Simulation summary

formula; space group; system; lab value; method; remark; calculated energy band gap [eV]
YTaO4; I41md; (100) surface, 10.4 Å film; bulk YTaO4 (phase not stated): optical gap 5.0 eV (luminescence excitation spectrum); HSE; -; 4.34
PuCl2; P-3m1, trigonal; -; -; HSE; -; 0.00
CaMnAmTiO6; Pc; -; -; r2SCAN+U; -; 0.12
fluorite-type SrCl2; -; -; band gap 7.5 eV; HSE; -; 6.76
K3PbSe3; C2/m; -; -; PBEsol0; -; 1.90
Zn4AuZr; P6/mmm, hexagonal; +1.6% biaxial strain in the (11-20) plane; -; HSE; -; 0.00
ScGeTe3; P-31m, trigonal; -; -; ωB97X; -; 4.82
kesterite-type ZnCu2GeTe4; -; -; -; revM06; doubtful; 2.27
InPtCa2O6; P21/c, monoclinic; -; -; HSE; -; 0.31
Bi4Th3; I-43d, cubic; -; -; HSE; -; 0.26
Hf5Ba6S16; I4/mmm, tetragonal; -; -; HSE; -; 1.34
MnScSe3; R-3; -; -; HSE; -; 0.00
InCu2Ta; Fm-3m, cubic; -; -; HSE; -; 0.00
Sr3AlTi2O9; P-3m1; -; -; HSE; -; 0.00
Cu2Mg2Ca3As4; P-3m1, trigonal; -; -; HSE; -; 0.92
Hg2PoTe; P4/mmm, tetragonal; +3% uniaxial strain along [110], other dimensions held; -; r2SCAN+SOC; -; 0.00
GaCuCaBa; R3m, rhombohedral; -; -; HSE; -; 0.00
Sn2ZnMg3O8; R-3m, rhombohedral; -; -; HLE17; -; 2.31
GeSbTe2I; R-3m; -; -; r2SCAN+rVV10; -; 0.62
YPtAl4; Cmcm; -; -; r²SCAN; -; 0.00
IrMnCaGe2(100) slab; I-4m2, tetragonal; 6.0 Å film; -; GGA-PBEsol; -; 0.00
Fe2LaSiN; Cmcm, orthorhombic; -; -; HSE; -; 0.00
Pa4Tl11LiF32; Cm, monoclinic; -; -; PBE0; -; 5.36
Mg6SnO8; P4332; -; -; HSE; -; 5.48